{"formula": "Cu2GeP2", "sg": "I-42d", "case": "in the Cu2SiP2 lattice", "xc": "r2SCAN meta-GGA", "average nearest-neighbour interatomic distance [Å]": 2.251, "⟨d_NN⟩ (Ge site, 4-fold coordination) [Å]": 2.286}